formula  symmetry  theory  remark  result
Cu3ZnRuIr3Te16  R-3, No. 148  r²SCAN+rVV10  -  cell volume (hexagonal axes) 1691 Å³; number of formula units Z 3; volume per atom 23.49 Å³
CdZnNCl  R3m, No. 160  DFT (PBEsol)  -  unit cell volume (hexagonal axes) 213.8 Å³; number of atoms in the cell 12
CaCdSSe  Pmm2, No. 25  DFT (LDA)  -  cell volume V 112.5 Å³; number of formula units Z 1
Lu4Nb5Mo3Ga6C6  Cm, No. 8  DFT (PBEsol)  -  unit cell volume (48 atoms) 716.6 Å³
SnMgTe2  R-3m, No. 166  PET-OMat-S (machine-learned potential)  -  unit-cell volume (hexagonal axes) 359.0 Å³; number of atoms in the cell 12
InF3  R-3c  DFT (r2SCAN)  -  unit cell volume (hexagonal axes) 354.7 Å³; number of atoms in the cell 24
AgCu2PTe4  Ama2  DFT (PBEsol)  doubtful: it relaxed to a cell whose proportions differ from the given one's by over 8%  unit cell volume (32 atoms) 835.4 Å³
GeSi3C3Sn  Amm2  DFT (r2SCAN)  -  conventional cell volume (Z = 2) 224.2 Å³; volume per atom 14.01 Å³
zinc oxide  P3m1, No. 156  DFT (PBEsol)  -  unit cell volume (10 atoms) 117.7 Å³
CoRh2Pt  I-4m2, No. 119  hybrid DFT (HSE06)  doubtful  unit-cell volume 111.5 Å³; number of atoms in the cell 8
TiTaNb2  F-43m, No. 216  DFT (PBEsol)  -  volume of the conventional unit cell 275.9 Å³; number of formula units Z 4; volume per atom 17.24 Å³
Sr11PbV24O72  Pm, No. 6  DFT (r2SCAN)  -  unit cell volume (108 atoms) 1349 Å³; volume per atom 12.49 Å³